First-principles data

With r²SCAN+rVV10, we obtain for AcBiK₂S₄ (space group P2/m) a volume of the unit cell of 229.8 Å³ and a number of formula units Z of 1.
Calculations on Co₃FeMnNi₃ (space group P4mm) with MACE-MPA-0 (machine-learned potential) yield a unit-cell volume of 90.27 Å³, a number of atoms in the cell of 8 and a volume per atom of 11.28 Å³.
Calculations on Sn3Si (space group P63mc) with PET-OMat-S (machine-learned potential) yield a unit cell volume (8 atoms) of 258.5 Å³.
Calculations on GeO₈Si₂Zr (space group P2/m) with GGA-PBEsol yield a volume of the conventional unit cell of 114.2 Å³ and a number of formula units Z of 1.
Calculations on Au₄Ga₃Sb₃ (space group P3m1) with GGA-PBEsol yield a conventional cell volume (10 atoms) of 216.8 Å³.
Calculations on hcp Cd (space group P63/mmc) with DFT-LDA (remark: doubtful: it relaxed to a cell whose proportions differ from the given one's by over 8%) yield a conventional cell volume (2 atoms) of 39.80 Å³.
With r2SCAN meta-GGA, we obtain for GeSrTc (space group P4/nmm) a unit-cell volume (12 atoms) of 300.6 Å³.
Calculations on CrRh₄ (space group I4/mmm) with HSE06 hybrid DFT yield a conventional cell volume of 130.6 Å³ and a number of atoms in the cell of 10.
Calculations on O₇Ti₂V₂ (space group C2/m) with r2SCAN meta-GGA yield a conventional cell volume of 265.6 Å³ and a number of atoms in the cell of 22.
Calculations on CdSn2O2Br2 (space group C2/m) with vdW-DF3-opt2 yield a volume of the unit cell (14 atoms) of 315.5 Å³.
With r2SCAN meta-GGA, we obtain for Nb3O7F (space group Cm) a unit cell volume (22 atoms) of 269.9 Å³.
Calculations on CHf₄O (space group I4₁md) with MACE-MPA-0 (machine-learned potential) yield a cell volume of 380.4 Å³ and a number of formula units Z of 4.
With PBEsol+SOC, we obtain for Ag₂LaY₃ (space group P4/mmm) a unit cell volume of 157.8 Å³ and a number of formula units Z of 1.
With GGA-PBEsol, we obtain for GaMn₂Ti (space group P4/mmm) (remark: doubtful) a unit cell volume (4 atoms) of 50.45 Å³.
Calculations on AlInMn₂ (space group P4/mmm) with r2SCAN meta-GGA (remark: doubtful) yield a cell volume V of 64.48 Å³ and a number of atoms in the cell of 4.
Calculations on BaO₃Sr₂ (space group Immm) with r2SCAN meta-GGA yield a volume of the unit cell (12 atoms) of 234.6 Å³.
Calculations on ReSnTe₄ (space group P2/m) with r2SCAN meta-GGA yield a unit cell volume of 174.6 Å³, a number of formula units Z of 1 and a volume per atom of 29.10 Å³.
Calculations on rock-salt SnTe (space group Fm-3m) with CHGNet 0.3.0 (machine-learned potential) yield a unit cell volume (8 atoms) of 264.1 Å³ and a volume per atom of 33.02 Å³.
With optB88-vdW, we obtain for orthorhombic S₂Si a cell volume V of 292.8 Å³, a number of atoms in the cell of 12 and a volume per atom of 24.40 Å³.
With MACE-MPA-0 (machine-learned potential), we obtain for trigonal BaSi₂ (space group P-3m1) a volume of the conventional unit cell of 77.06 Å³, a number of atoms in the cell of 3 and a volume per atom of 25.69 Å³.
Calculations on CaAl2Si2-type As₂BaCd₂ (space group P-3m1) with r²SCAN+rVV10 yield a unit-cell volume of 136.0 Å³ and a number of atoms in the cell of 5.
With GGA-PBE, we obtain for rutile O₂V a volume of the conventional unit cell (Z = 2) of 59.79 Å³.
With r²SCAN+U, we obtain for Cu₃K₅O₄ (space group Cmcm) a cell volume V (48 atoms) of 1043 Å³.
Calculations on CoRhTa (space group C2/m) with optB86b-vdW yield a volume of the conventional unit cell (12 atoms) of 165.8 Å³ and a volume per atom of 13.82 Å³.